PET-OMat-S (machine-learned potential) predicts that hexagonal ZrHfGa4 [P6/mmm] (remark: without LO-TO splitting) has a highest-frequency Γ mode without LO–TO splitting of 279 cm^-1.
r²SCAN+SOC gives Ag3NSeO3 [R3c] (remark: The undoped crystal's own electrons and holes change the coefficient by 10 μV/K or more up to 10¹⁹ per cm³ at 900 K, and the second set's often at heavier doping and lower temperature too. Those values, of which some even have their sign reversed, hang on the gap, and on giving electrons and holes the same relaxation time. r2SCAN usually makes a gap too narrow. HSE06 gives these bands a gap of 1.84 eV) a ni(600 K) of 2.3e+16 per cm³ and a ni(900 K) of 8.3e+17 per cm³.
r2SCAN predicts that rhombohedral Na4Rh3VS8 [R-3m] has a ΘCW of -25 K.
r²SCAN+rVV10 predicts that monoclinic RbNbOBr2Cl2 [C2] has a formation energy relative to the convex hull of 3 meV per atom, a cohesive energy of the solid of 4.21 eV/atom and a crystallographic density Dx of 3.84 g cm⁻³.
r2SCAN gives tetragonal MgIr4B4 [P4_2/n] a C_abs/V of a small sphere in water (400–700 nm) of 11 μm²/μm³ and a C_abs/V of a small sphere in water (700–1350 nm) of 4.3 μm²/μm³.
r²SCAN+SOC predicts that conduction-band electrons in monoclinic Hf2TiPd4As4 [Pm] (remark: The undoped crystal's own electrons and holes change the coefficient by 10 μV/K or more up to 10²⁰ per cm³ at 300 K, up to 10²¹ at 600 K and up to 10²¹ at 900 K, and the second set's often at heavier doping and lower temperature too. Those values, of which some even have their sign reversed, hang on the overlap, and on giving electrons and holes the same relaxation time. r2SCAN can close a real gap. HSE06 gives these bands no gap) has a peak thermoelectric power factor per relaxation time at room temperature of 3.1 ×10¹⁰ W/(m K² s), a peak thermoelectric power factor per relaxation time at 600 K of 4.8 ×10¹⁰ W/(m K² s) and a peak thermoelectric power factor per relaxation time at 900 K of 2.2 ×10¹⁰ W/(m K² s).
MACE-MPA-0 (machine-learned potential) predicts that a (10-10)-oriented surface of trigonal PtNi2Al3 [P-3m1] (t_film = 10.8 Å) has a specific surface energy of 1.5 J/m2.
r²SCAN+rVV10 predicts that triclinic C20H14F4O4 [P-1] has a 2p-projected electron count per C site in the occupied bands of 2.6, a barycentre of the filled part of the C 2p band referenced to the valence band edge Ev of -4.79 eV, a 1s-projected electron count per H site in the occupied bands of 0.7, a barycentre of the filled part of the H 1s band referenced to the valence band edge Ev of -5.52 eV, a 2p-projected electron count per O site in the occupied bands of 4.4 and a barycentre of the filled part of the O 2p band referenced to the valence band edge Ev of -3.73 eV.
r2SCAN predicts that monoclinic InZr2TiN5 [P2_1] has a crystallographic density Dx of 6.50 g cm⁻³, a signed distance to the hull of all other phases (positive above) of 105 meV per atom and a cohesive energy of the solid of 6.01 eV/atom.
r²SCAN+rVV10 with HSE06 band edges predicts that a substitutional silicon impurity at the boron site in orthorhombic Bi3B5O12 [Pnma] (4c site (0.2, 0.25, 0.99)) has a zero-phonon line for hole capture in charge state 0 of 3.70 eV, a lattice relaxation energy for hole capture by the 0 charge state of 1.57 eV, a ⟨ħω⟩ (h⁺ capture, initial q = 0) of 52 meV, a lower limit of the Huang-Rhys parameter for hole capture at q = 0 of 30.4, a crossing-point barrier for nonradiative multiphonon hole capture by the center in charge state 0 of 0.73 eV and a photoluminescence peak energy for radiative recombination of a valence-band hole with the defect in charge state 0 of 2.13 eV.
r2SCAN predicts that tetragonal AgAlSiS4 [I-4] has a formation energy from the elements of -0.8 eV/atom.
r2SCAN predicts that hexagonal Zr5Al [P-62m] has a g(EF) of 0.71 per eV per atom.